intermetallic Mn$_6$FeCo [P4/mmm] by r²SCAN -> first-neighbor distance r(Mn–Fe) 2.56 Å, nearest-neighbour spacing d(Mn–Mn) 2.56 Å, first-neighbor distance r(Mn–Co) 2.57 Å
actinium nickel neptunium oxide (Ac$_2$NiNpO$_8$) [P-1] by r2SCAN+U -> first-neighbor distance r(Ni–O) 1.78 Å, first-neighbor distance r(Np–O) 1.88 Å, first-neighbor distance r(Ac–O) 2.47 Å
Sc2Zr4N3S3 [C2/c] by r²SCAN -> first-neighbor distance r(Sc–N) 2.24 Å, first-neighbor distance r(Zr–N) 2.27 Å, first-neighbor distance r(Sc–S) 2.63 Å
intermetallic Sc$_2$Ni$_2$Be [C2/c] by r²SCAN -> first-neighbor distance r(Ni–Be) 2.26 Å, first-neighbor distance r(Sc–Ni) 2.65 Å
lanthanum cerium silicide (La$_2$CeSi$_2$) [P4/mbm] by r²SCAN -> nearest-neighbour spacing d(Si–Si) 2.45 Å, first-neighbor distance r(Ce–Si) 3.20 Å, first-neighbor distance r(La–Si) 3.21 Å
indium molybdenum sulfide (InMo$_4$S$_8$) [F-43m] by r²SCAN -> first-neighbor distance r(Mo–S) 2.35 Å, first-neighbor distance r(In–S) 2.42 Å
Rb$_3$LaP$_2$S$_8$ [P2$_1$] by r2SCAN+rVV10 -> first-neighbor distance r(P–S) 2.01 Å, first-neighbor distance r(La–S) 2.93 Å, first-neighbor distance r(Rb–S) 3.30 Å
BaCaPdZn [R3m] by r2SCAN+rVV10 -> first-neighbor distance r(Pd–Zn) 2.55 Å, first-neighbor distance r(Ca–Zn) 3.08 Å, first-neighbor distance r(Ba–Pd) 3.38 Å
intermetallic LaCoAl$_{11}$ [C2/m] by r²SCAN -> first-neighbor distance r(Co–Al) 2.54 Å, nearest-neighbour spacing d(Al–Al) 2.57 Å, first-neighbor distance r(La–Al) 3.28 Å
gold tin antimonide (Au$_6$SnSb$_2$) [Fdd2] by r²SCAN -> first-neighbor distance r(Au–Sb) 2.71 Å, first-neighbor distance r(Au–Sn) 2.74 Å, nearest-neighbour spacing d(Au–Au) 2.76 Å
intermetallic Pd$_3$PtIn$_4$ [R3] by r²SCAN -> first-neighbor distance r(Pd–In) 2.74 Å, first-neighbor distance r(Pt–In) 2.75 Å
NaTi2I6 [C2] by r2SCAN+U+rVV10 -> first-neighbor distance r(Ti–I) 2.82 Å, first-neighbor distance r(Na–I) 3.15 Å
intermetallic Sr$_3$CaRh [C2/m] by r²SCAN -> first-neighbor distance r(Ca–Rh) 2.78 Å, first-neighbor distance r(Sr–Rh) 2.93 Å
cesium strontium calcium fluoride (Cs$_2$SrCaF$_6$) [P4/mmm] by r²SCAN -> first-neighbor distance r(Ca–F) 2.22 Å, first-neighbor distance r(Sr–F) 2.33 Å, first-neighbor distance r(Cs–F) 3.23 Å
intermetallic Mn$_3$FePd$_{12}$ [P4/mmm] by r²SCAN -> first-neighbor distance r(Fe–Pd) 2.71 Å, nearest-neighbour spacing d(Pd–Pd) 2.71 Å, first-neighbor distance r(Mn–Pd) 2.75 Å
C$_{14}$H$_{24}$O$_2$ [P2$_1$] by r2SCAN+rVV10 -> first-neighbor distance r(H–O) 0.97 Å, first-neighbor distance r(C–H) 1.09 Å, first-neighbor distance r(C–O) 1.22 Å, nearest-neighbour spacing d(C–C) 1.50 Å
potassium manganese iron oxide (KMn$_3$FeO$_8$) [Cm] by r2SCAN+U -> first-neighbor distance r(Mn–O) 1.81 Å, first-neighbor distance r(Fe–O) 1.96 Å, first-neighbor distance r(K–O) 2.84 Å
ZnVSiO5 [P-1] by r2SCAN+U -> first-neighbor distance r(Si–O) 1.62 Å, first-neighbor distance r(V–O) 1.80 Å, first-neighbor distance r(Zn–O) 1.92 Å
Li6Zr2O7 [C2/c] by r²SCAN -> first-neighbor distance r(Li–O) 1.94 Å, first-neighbor distance r(Zr–O) 2.04 Å
intermetallic Ca$_3$Ga$_2$Bi$_4$ [C2/c] by r2SCAN+rVV10 -> first-neighbor distance r(Ga–Bi) 2.71 Å, first-neighbor distance r(Ca–Bi) 3.12 Å
titanium zinc antimonide (Ti$_5$ZnSb$_2$) [I4/mcm] by r²SCAN -> nearest-neighbour spacing d(Ti–Ti) 2.59 Å, nearest-neighbour spacing d(Zn–Zn) 2.59 Å, first-neighbor distance r(Ti–Zn) 2.73 Å, first-neighbor distance r(Ti–Sb) 2.74 Å
intermetallic Mg$_3$NiPd$_2$ [P4/mmm] by r²SCAN -> first-neighbor distance r(Mg–Ni) 2.64 Å, first-neighbor distance r(Mg–Pd) 2.72 Å
LaMgPd6 [P4/mmm] by r²SCAN -> first-neighbor distance r(Mg–Pd) 2.76 Å, nearest-neighbour spacing d(Pd–Pd) 2.76 Å, first-neighbor distance r(La–Pd) 2.92 Å
lanthanum zirconium arsenide (LaZrAs) [P4/nmm] by r2SCAN+rVV10 -> first-neighbor distance r(Zr–As) 2.88 Å, first-neighbor distance r(La–As) 3.15 Å